Compound & Space group & Method & Result \\
\hline
Ga$_3$Ru$_2$Sr & P6/mmm & OFR2 & volume of the unit cell (Z = 1) 108.0 Å³ \\
Ta4Mo3 & P6/mmm & r2SCAN meta-GGA & volume of the unit cell 122.0 Å³; number of formula units Z 1 \\
A15 PdTi$_3$ & - & WC & volume of the unit cell (8 atoms) 125.1 Å³; volume per atom 15.63 Å³ \\
ZnCdMg$_2$Se$_4$ & Cm & MACE-MPA-0 (machine-learned potential) & volume of the unit cell 433.1 Å³; number of formula units Z 2; volume per atom 27.07 Å³ \\
AgAuSr & P$\bar{1}$ & HSE06 hybrid DFT & volume of the unit cell (6 atoms) 153.9 Å³ \\
GaAlInN3 & P3m1 & DFT (PBEsol) & volume of the unit cell 60.49 Å³; number of formula units Z 1 \\
Sn3MgO4 & Amm2 & rVV10 & volume of the unit cell (Z = 2) 295.6 Å³ \\
SnClI & Pnma & rVV10 & volume of the unit cell (Z = 4) 382.9 Å³; volume per atom 31.91 Å³ \\
In$_3$Rh & P4$_2$/mnm & SevenNet-0 (machine-learned potential) & volume of the unit cell 367.8 Å³; number of atoms in the cell 16; volume per atom 22.99 Å³ \\
SnGe$_2$Te$_3$ & I4/mmm & PET-OMat-S (machine-learned potential) & volume of the unit cell 349.4 Å³; number of atoms in the cell 12 \\
Sn$_2$Ga$_2$La & Cmcm & r2SCAN meta-GGA & volume of the unit cell 485.6 Å³; number of atoms in the cell 20 \\
InKP$_2$S$_7$ & C2 & r2SCAN meta-GGA & volume of the unit cell (Z = 2) 564.1 Å³ \\
SnCd$_4$Se$_5$ & I4/mmm & r2SCAN meta-GGA & volume of the unit cell (Z = 2) 475.2 Å³ \\
TlMgLa & P$\bar{6}$2m & r2SCAN meta-GGA & volume of the unit cell 257.8 Å³; number of formula units Z 3 \\
Cu$_5$AgCl$_{12}$ & P$\bar{1}$ & r2SCAN+rVV10 & volume of the unit cell 383.6 Å³; number of formula units Z 1 \\
Ti2Te3 & P-31c & PET-OMat-S (machine-learned potential) & volume of the unit cell (20 atoms) 512.5 Å³ \\